First-principles data

[r²SCAN+rVV10] Th(C2O4)2·4H2O (space group C2/c, No. 15): cell volume (Z = 4) = 1005 Å³
[LDA] Hf4N4SO (space group Cmmm, No. 65): cell volume V (Z = 2) = 358.3 Å³, volume per atom = 17.92 Å³
[PBEsol] Au3Sc2Y (space group P4/mmm, No. 123): unit-cell volume (Z = 1) = 120.2 Å³
[SOGGA] KPH2 (space group Imm2, No. 44): unit cell volume = 154.8 Å³, number of formula units Z = 2, volume per atom = 19.35 Å³
[MACE-MPA-0+D3(BJ) (machine-learned potential)] Bi2SrO4 (space group C2/m, No. 12): unit cell volume = 513.3 Å³, number of atoms in the cell = 28, volume per atom = 18.33 Å³
[PBEsol] ZrTe2 (space group C2/m): cell volume V (6 atoms) = 171.2 Å³
[r2SCAN] BiNi2HfCaSb (space group P-4m2, No. 115): volume of the conventional unit cell (Z = 1) = 123.2 Å³
[rVV10] PuB6 (space group P4/mmm, No. 123): unit-cell volume = 69.52 Å³, number of atoms in the cell = 7